Computed values

r2SCAN predicts that the Mo–Si exchange defect in beta-MoSi2 (charge: 0) has a formation energy of a pair of neighbouring anti-site defects of 5.27 eV. r2SCAN+rVV10 predicts that the tellurium–vanadium anti-site defect pair in monoclinic VTe2 (vanadium telluride) (#12) (charge: 0) (remark: ends as another defect, in which an exchanged atom lies far from the site that it was given) has a formation energy of a pair of neighbouring anti-site defects of 3.89 eV.